Simulation summary

Formula  Symmetry  Method  Result
Li2MgBi2  P-3m1  r2SCAN+rVV10  conventional cell volume 119.2 Å³; number of formula units Z 1
NiP  Cmc2₁  DFT-r2SCAN  conventional cell volume 293.8 Å³; number of formula units Z 12
Ir₂ZnAl  Pm3̄m  DFT-PBEsol  conventional cell volume (16 atoms) 213.3 Å³
Fr₅PuO₆  C2/m  r2SCAN+rVV10  conventional cell volume (24 atoms) 583.4 Å³
MnAlPaO₅  C2/c  r2SCAN+U  conventional cell volume 359.0 Å³; number of formula units Z 4
Co₂MgSi  Fm3̄m  DFT-PBEsol  conventional cell volume 179.4 Å³; number of formula units Z 4; volume per atom 11.21 Å³
cubic SrSnO₃  -  r2SCAN-L  conventional cell volume (Z = 1) 67.70 Å³; volume per atom 13.54 Å³
MgRh₂P  Pnma  DFT-r2SCAN  conventional cell volume (16 atoms) 228.5 Å³
NbWC  P4/nmm  mBEEF  conventional cell volume 76.86 Å³; number of formula units Z 2
MgRh₃In₂  P3̄m1  MACE-MPA-0 (machine-learned potential)  conventional cell volume 99.00 Å³; number of atoms in the cell 6; volume per atom 16.50 Å³
Ba₂TaO₄  I4/mmm  DFT-HSE06  conventional cell volume (Z = 2) 222.4 Å³; volume per atom 15.88 Å³
In₂TeS₅  Cm  r2SCAN+rVV10  conventional cell volume 3099 Å³; number of formula units Z 16